Task: estimate the r2SCAN+rVV10 and r2SCAN result for AgAlHg2Te4 [I-42m].
Answer: mean electronic permittivity 10.50

Q: What does DFT-r2SCAN give for CaO3Si-walstromite?
A: The mean electronic permittivity is 2.80, the mean static permittivity is 8.7, the mean polar phonon is 63 meV and the mean phonon is 57 meV.
In experiments on it, the static permittivity is 6.6 (wollastonite).

Task: estimate the r2SCAN+rVV10 and r2SCAN result for Ag2CdSiTe4 [I-42m].
Answer: mean electronic permittivity 9.36

Q: What does DFT-r2SCAN give for AuInSe2 [P-421m]?
A: The mean electronic permittivity is 7.50, the mean static permittivity is 11.2, the mean polar phonon is 14 meV and the mean phonon is 15 meV.